SiTe (#5) by r2SCAN+D3(BJ) → cell volume V 246.4 Å³, number of formula units Z 4
Sc8Ni2In (#12) by r²SCAN → unit cell volume 477.0 Å³, number of formula units Z 2
CdZnS2 (#31) by DFT-LDA → unit cell volume 167.3 Å³, number of formula units Z 2
CuBC4N4 (#215) by HSE → conventional cell volume 161.1 Å³, number of formula units Z 1
YScCu2O2Te2 (P4mm) by r²SCAN → unit cell volume (8 atoms) 142.2 Å³, volume per atom 17.78 Å³
CrAu6Al2 (#69) by r²SCAN → volume of the conventional unit cell 593.6 Å³, number of atoms in the cell 36, volume per atom 16.49 Å³
open-framework Si (Si24) (#63) by spline MEAM (force field) → cell volume V (24 atoms) 504.2 Å³
C4H14Ga2N2Se5 (C2/c) by r2SCAN+rVV10 → cell volume V (108 atoms) 1398 Å³
Ti4Ru2NiAl9 (#99) by HISS → cell volume V 233.0 Å³, number of formula units Z 1
TiCuAl6 (#123) by GGA-PBEsol → volume of the conventional unit cell 120.9 Å³, number of atoms in the cell 8, volume per atom 15.12 Å³
Si15As16P2S15 (#1) by rev-vdW-DF2 → unit cell volume 1099 Å³, number of atoms in the cell 48, volume per atom 22.89 Å³
C14H12N2O8 (#2) by r2SCAN+rVV10 → unit-cell volume (36 atoms) 315.0 Å³
TiCoCuAl (#25) by WC → volume of the conventional unit cell (4 atoms) 51.52 Å³
GdAgTl (P-6m2) by r²SCAN → unit cell volume (Z = 1) 72.45 Å³
ZrBr (R-3m) by vdW-DF3-opt2 → cell volume V (hexagonal axes, Z = 6) 296.8 Å³, volume per atom 24.73 Å³
NaBiS2 (#43) by PET-MAD-S 1.6 (machine-learned potential) → volume of the unit cell (32 atoms) 765.0 Å³, volume per atom 23.91 Å³
M-type LuTaO4 (C2/c) by PET-MAD-S 1.6 (machine-learned potential) → volume of the conventional unit cell (Z = 4) 282.7 Å³
Sn3PbGe4Si4 (#8) by PET-OMat-S (machine-learned potential) → cell volume V 643.1 Å³, number of formula units Z 2
SbS2 (#12) by r2SCAN+rVV10 → cell volume V 279.4 Å³, number of atoms in the cell 12, volume per atom 23.28 Å³
GaAlNP (#160) by PET-MAD-S 1.6 (machine-learned potential) → cell volume V (hexagonal axes) 185.9 Å³, number of atoms in the cell 12, volume per atom 15.49 Å³
Mg2Ni (Fm-3m) by EAM (force field) → unit cell volume 265.8 Å³, number of atoms in the cell 12
Y3Sc3FeSb2 (#38) by LAK → unit cell volume 454.6 Å³, number of formula units Z 2, volume per atom 25.26 Å³
GaAlP2 (#156) by PET-MAD-S 1.6 (machine-learned potential) → unit cell volume 81.72 Å³, number of formula units Z 1
Na2TiCrSe4 (#10) by r²SCAN → unit cell volume (Z = 1) 169.6 Å³
Zr5Tl (#189) by PET-OMat-S (machine-learned potential) → unit cell volume 138.8 Å³, number of formula units Z 1
InGa2P3 (P63mc) by r²SCAN → volume of the unit cell (12 atoms) 264.5 Å³
CsSrI3 (Pm-3m) by PBE+D3 → volume of the conventional unit cell (5 atoms) 258.4 Å³, volume per atom 51.68 Å³
Pb7Bi4Se13 (#12) by r2SCAN+rVV10 → unit cell volume 1398 Å³, number of atoms in the cell 48
LiInSe2 (#33) by CHGNet 0.3.0 (machine-learned potential) → cell volume 435.9 Å³, number of formula units Z 4, volume per atom 27.24 Å³
Na2ZrBr6 (#162) by r2SCAN+rVV10 → volume of the unit cell 273.1 Å³, number of formula units Z 1
Mn3RuSn8 (#89) by GGA-PBEsol → volume of the unit cell (Z = 1) 227.5 Å³, volume per atom 18.96 Å³
Ti2MoCN2 (I4/mmm) by DFT-LDA → conventional cell volume (12 atoms) 113.4 Å³